Simulation summary

Task: estimate the DFT-r2SCAN result for MnV3Se6 (R3).
Answer: Mn 3d orbital occupancy per atom 5.3, Mn 3d-band center vs. EF (occupied states) -3.57 eV, V 3d orbital occupancy per atom 3.7, V 3d-band center vs. EF (occupied states) -1.79 eV, Se 4p orbital occupancy per atom 4.6 and Se 4p-band center vs. EF (occupied states) -3.21 eV

Q: What does DFT-HSE06 give for ZrPt5As (P4/mmm)?
A: The calculated E_gap is 0.00 eV.

Task: estimate the DFT-HSE06 result for the H_{i}–H_{i} center in HfZrO4 (HZO) (Pc, monoclinic) (ordered alloy).
Answer: pair binding energy for H_{i}^+1 + H_{i}^+1 ⇌ (H_{i}–H_{i})^+2 (isolated defects minus complex) -0.14 eV, pair binding energy for H_{i}^-1 + H_{i}^+1 ⇌ (H_{i}–H_{i})^0 (isolated defects minus complex) 0.27 eV and pair binding energy for H_{i}^-1 + H_{i}^-1 ⇌ (H_{i}–H_{i})^-2 (isolated defects minus complex) 0.35 eV

Task: estimate the DFT-r2SCAN result for La2MgRh3Sn4 (P-4m2, tetragonal).
Answer: plasma frequency 3.75 eV, square root of the mean-square Fermi velocity 4.33 ×10⁵ m/s, ρλ 16.5 ×10⁻¹⁶ Ω m², smallest intraband plasma frequency 2.13 eV, ωp,max 4.34 eV and ρ0λ along the best axis 12.9 ×10⁻¹⁶ Ω m²